Simulation summary

When W₂Rh₃Co₃ (Amm2) is calculated with PBEsol, the unit cell volume (Z = 2) is 202.5 Å³ and the volume per atom is 12.66 Å³.